Calculated properties

Formula	Symmetry	Method	Electron mean free path λ at 300 K (r2SCAN) [nm]
Zr8O3N4	R-3m	phonons alone in r²SCAN, at 300 K	2.4
TlIrSm4	F-43m, cubic	phonons alone in r²SCAN, at 300 K	2.0
Zr3LiN4	Pm-3m, cubic	phonons alone in r²SCAN, at 300 K	9.1